{"formula": "Ti2O3", "sg": "Immm", "xc": "r²SCAN", "cell volume V (Z = 2) [Å³]": 105.1, "volume per atom [Å³]": 10.51}
{"formula": "wurtzite beryllium oxide", "sg": "P63mc", "xc": "r2SCANh", "volume of the unit cell (Z = 2) [Å³]": 27.20, "volume per atom [Å³]": 6.800}
{"formula": "Gd2PuO6", "sg": "Immm", "xc": "r²SCAN", "cell volume (Z = 2) [Å³]": 231.3, "volume per atom [Å³]": 12.85}
{"formula": "Ag3Ru4", "sg": "R-3m", "xc": "r²SCAN", "unit cell volume (hexagonal axes) [Å³]": 318.7, "number of formula units Z": 3, "volume per atom [Å³]": 15.17}